trigonal MgBe2N2 in P-3m1 / r²SCAN / total magnetic moment: 0.00 μB/formula unit
hexagonal Ba2RhZn in P63/mmc / vdW-DF-cx / magnetic moment per formula unit: 0.00 μB
orthorhombic TiVO4 in Pca21 / r²SCAN (remark: the magnetic order is undecided) / total spin moment per formula unit: 1.00 μB
rhombohedral NiCu6H2 in R-3m / r²SCAN / net moment: 0.00 μB/formula unit
lacunar spinel GaMo4S8 in F-43m / optB88-vdW / net moment: 1.00 μB/formula unit
orthorhombic Eu4SSe2Te in Cmmm / r²SCAN (remark: another spin order may be lower) / total magnetic moment: 28.00 μB/formula unit
orthorhombic indium orthovanadate / r²SCAN+rVV10 / net magnetic moment per formula unit: 0.00 μB
rhombohedral In3CrO6 in R-3 / r²SCAN+U (remark: the magnetic order is undecided) / total magnetic moment: 0.00 μB/formula unit